Formula & Symmetry & Method & Result \\
\hline
Ba$_2$PtInO$_6$ & R$\bar{3}$m & r²SCAN & resistivity times mean free path along worst axis 94.9 ×10⁻¹⁶ Ω m²; spin polarisation of current -100 % \\
NiPd$_5$Al$_6$ & Immm & r²SCAN & elastic constant (C44) 94.9 GPa; elastic constant (C55) 34.1 GPa; elastic constant (C66) 94.8 GPa \\
K$_3$ScSb$_2$S$_6$ & C2/m & r2SCAN+rVV10 shifted to the HSE06 gap & theoretical onset above band gap 0.48 eV; onset of direct absorption at 10 per μm 2.61 eV; direct absorption at 589 nm 0.00 per μm; efficiency of an ideal solar cell 0.5 μm thick by direct absorption 8.9 % \\
RbAgVTe$_3$ & P2$_1$/m & r2SCAN+rVV10 & sizes of spin moments (with spin-orbit coupling, V) 1.80 μB; sizes of spin moments (with spin-orbit coupling, Te) 0.13 μB \\